DFT results

LaAu2 (I41/amd) was studied in r²SCAN, where its conventional cell volume (Z = 4) equals 303.4 Å³.
Ag2CuAl2 (C2/m) was studied in SOGGA, where its volume of the conventional unit cell equals 147.5 Å³ and its number of atoms in the cell equals 10.
Within HSE, Sc2Ga3AlN6 (C2/m) is found to have a volume of the unit cell (Z = 2) of 235.8 Å³.
RaBaCaIrO6 (F-43m) was studied in r²SCAN, where its conventional cell volume equals 596.8 Å³ and its number of atoms in the cell equals 40.
Within r2SCAN+rVV10, CsZnScTe3 (Cmcm) is found to have a cell volume V of 801.6 Å³, a number of atoms in the cell of 24 and a volume per atom of 33.40 Å³.
Within GGA-PBEsol, Cd3SeTe2 (Immm) is found to have a unit cell volume (12 atoms) of 304.9 Å³.
Within r2SCAN+U, BaNi2TiO6 (P-1) is found to have a volume of the conventional unit cell (40 atoms) of 452.8 Å³.
Ba3AgCoFeO8 (P3m1) was studied in r2SCAN+U, where its unit cell volume equals 218.4 Å³, its number of atoms in the cell equals 14 and its volume per atom equals 15.60 Å³.
ordered Lu3Al0.5Ga0.5N (Fm-3m) was studied in HSE, where its unit-cell volume equals 790.2 Å³ and its number of atoms in the cell equals 40.
Within r²SCAN, CoRhGe (Cmcm) is found to have a unit cell volume of 157.0 Å³ and a number of atoms in the cell of 12.
InCuGa2O4 (P-6m2) was studied in PET-OMAD-S (machine-learned potential), where its conventional cell volume (Z = 1) equals 94.77 Å³.
spinel iron chromium sulfide was studied in PET-OMat-S (machine-learned potential) (remark: not the ground state), where its unit cell volume equals 992.4 Å³ and its number of formula units Z equals 8.